Simulation summary

crystal  theory  volume of the unit cell (Z = 2) [Å³]
MAX-phase CGaNb2  PET-OMAD-S (machine-learned potential)  113.5